Simulation summary

crystal; symmetry; system; method; result
ScInN2; R-3m; -; optB86b-vdW; V/N 12 Å³ per atom
tetragonal ordered CdTe0.5Se0.5; P-4m2; lithium atom occupying a cadmium lattice site (Li_Cd); DD-RSH-CAM; "(+1/0) level relative to the valence band maximum 0.04 eV; (+1/0) level's depth below the conduction band minimum 1.73 eV; (0/−1) level relative to the valence band maximum 0.06 eV; (0/−1) level's depth below the conduction band minimum 1.70 eV"